First-principles data

| compound | theory | result |
|---|---|---|
| tetragonal Ba2Nb5O9(001) with a hexagonal magnesium(0001) overlayer | r²SCAN+rVV10 | work of separation 1.08 J/m²; shortest distance across 2.02 Å; contact potential 0.749 eV |
| Ir(001) on Pd2Si(10−11) (Fe2P structure) | r²SCAN+rVV10 | work of separation 3.84 J/m²; work of adhesion (at most twice the metal's surface energy) 3.84 J/m²; contact angle 85 degrees; spacing 1.56 Å |